Simulation summary

Formula, Theory, Remark, Result
orthorhombic AlInN2(100) [wurtzite (11-20)] on rock-salt LiF(100), r2SCAN+rVV10 with HSE06 band edges, -, hole barrier from AlInN2 into LiF 5.08 eV; electron barrier from LiF into AlInN2 -4.25 eV
rhombohedral MoS2(0001) on cubic GaP(110), r2SCAN+rVV10 with HSE06 band edges, -, hole barrier from MoS2 into GaP 0.203 eV; electron barrier from GaP into MoS2 -0.599 eV
cubic CdSe(110) on tetragonal ZrO2(100), r2SCAN+rVV10 with HSE06 band edges, -, hole barrier from CdSe into ZrO2 2.49 eV; electron barrier from ZrO2 into CdSe -1.81 eV
orthorhombic CaH2(100) on orthorhombic InGaN2(110) [wurtzite (10-10)], r2SCAN+rVV10 with HSE06 band edges, -, hole barrier from CaH2 into InGaN2 -1.00 eV; electron barrier from InGaN2 into CaH2 1.54 eV
cubic SiC2N4(100) on cubic BaSe(100), r2SCAN+rVV10 with HSE06 band edges, -, hole barrier from SiC2N4 into BaSe -1.30 eV; electron barrier from BaSe into SiC2N4 1.59 eV
trigonal CaI2(0001) on rhombohedral RbLaSe2(0001), r2SCAN+rVV10 with HSE06 band edges, -, hole barrier from CaI2 into RbLaSe2 -3.69 eV; electron barrier from RbLaSe2 into CaI2 -2.29 eV
cubic BaS(100) on rhombohedral TlErS2(0001), r2SCAN+rVV10 with HSE06 band edges, 4f levels left out, hole barrier from BaS into TlErS2 -1.04 eV; electron barrier from TlErS2 into BaS 0.21 eV
trigonal SnS2(0001) on hexagonal MoSe2(0001), r2SCAN+rVV10 with HSE06 band edges, -, hole barrier from SnS2 into MoSe2 -1.74 eV; electron barrier from MoSe2 into SnS2 -0.855 eV